Calculated properties

We ran revTPSS on Fe3Pd [Immm] and found that its volume of the conventional unit cell is 99.50 Å³ and its number of atoms in the cell is 8.
When CoMnO3 [R-3] is calculated with r2SCAN, the volume of the conventional unit cell (hexagonal axes) is 284.4 Å³ and the number of atoms in the cell is 30.
When LiPt [P-6m2] is calculated with PBEsol, the volume of the conventional unit cell (2 atoms) is 26.92 Å³.
When Sn2PbSi [P3m1] is calculated with r2SCAN, the volume of the conventional unit cell is 260.4 Å³ and the number of atoms in the cell is 8.